| Formula | Symmetry | Theory | Resistivity times mean free path along worst axis [×10⁻¹⁶ Ω m²] | Spin polarisation of current [%] |
|---|---|---|---|---|
| orthorhombic Sr4BiAsN | Cmcm | r2SCAN+rVV10 | 69.8 | -22 |